Calculated properties

AgSnGeO5 (C2/c); HSE06 hybrid DFT; high-frequency relative permittivity 4.59; refractive index (RI) 2.14; Δn 0.401; sub-bandgap reflectance 0.132; electronic polarisability 13.1 Å³ per formula unit
rhombohedral lanthanum oxyfluoride; r2SCAN meta-GGA; high-frequency relative permittivity 3.41; ionic permittivity 10.6; refractive index (RI) 1.85; Δn 0.075; sub-bandgap reflectance 0.088; electronic polarisability 5.09 Å³ per formula unit
rhombohedral SrCaTeSe (R3m); HSE06 hybrid DFT; high-frequency relative permittivity 5.22; refractive index (RI) 2.28; Δn 0.005; sub-bandgap reflectance 0.153; electronic polarisability 17.4 Å³ per formula unit
cubic sodium triniobate (NaNb3O8) (Ia-3); HSE06 hybrid DFT; high-frequency relative permittivity 5.60; lowest optical phonon frequency ω_opt(Γ) -107 cm^-1; top of the phonon spectrum at Γ with the LO–TO correction applied 840 cm^-1